At the DFT (r2SCAN) level, PaU2S6 (Immm) shows a plasma frequency of 0.99 eV, a rms Fermi velocity of 1.71 ×10⁵ m/s, a resistivity times mean free path of 85.8 ×10⁻¹⁶ Ω m², a lowest plasma frequency of 0.27 eV, a highest plasma frequency of 1.68 eV and a resistivity times mean free path along best axis of 30.2 ×10⁻¹⁶ Ω m².